{"compound": "Fe6Ga2B", "space_group": "Fm-3m", "method": "r2SCAN", "unit cell volume (Z = 4) [Å³]": 425.2}
{"compound": "Fe2CdSi", "space_group": "P4/mmm", "method": "r2SCAN", "remark": "doubtful: it relaxed to a cell whose proportions differ from the given one's by over 8%", "unit cell volume [Å³]": 54.04, "number of atoms in the cell": 4}
{"compound": "La2NiSnS6", "space_group": "P21/c", "method": "r²SCAN+rVV10", "unit cell volume (Z = 2) [Å³]": 435.2}
{"compound": "PtPdGe2", "space_group": "Pmc21", "method": "PBEsol", "cell volume (Z = 2) [Å³]": 127.8}
{"compound": "ScMgPd4Ga2", "space_group": "R-3m", "method": "r2SCAN", "unit-cell volume (hexagonal axes) [Å³]": 370.1, "number of atoms in the cell": 24}
{"compound": "HfRhCu2", "space_group": "F-43m", "method": "r²SCAN+rVV10", "cell volume [Å³]": 230.6, "number of formula units Z": 4, "volume per atom [Å³]": 14.41}
{"compound": "Rb2PbSnBr6", "space_group": "Fm-3m", "method": "r²SCAN+rVV10", "volume of the unit cell [Å³]": 1573, "number of formula units Z": 4}
{"compound": "Bi6S2Se2Te5", "space_group": "C2/m", "method": "rVV10", "unit cell volume [Å³]": 997.4, "number of atoms in the cell": 30}
{"compound": "FeCo3PtNi3", "space_group": "P-4m2", "method": "PBEsol", "volume of the conventional unit cell (Z = 1) [Å³]": 89.11}
{"compound": "Ti6Zn5Ga", "space_group": "Cmmm", "method": "r2SCAN", "conventional cell volume [Å³]": 366.5, "number of atoms in the cell": 24}
{"compound": "Hf2Nb3Pt", "space_group": "R-3m", "method": "r2SCAN", "unit-cell volume (hexagonal axes) [Å³]": 342.6, "number of atoms in the cell": 18}
{"compound": "Hf2GaN", "space_group": "R-3m", "method": "r2SCAN", "unit-cell volume (hexagonal axes) [Å³]": 184.4, "number of atoms in the cell": 12, "volume per atom [Å³]": 15.37}